We ran G0W0 with the Bethe-Salpeter equation (from r2SCAN) on Te2O4I in P-1 and found that its G0W0-BSE energy of the first direct exciton is 2.70 eV.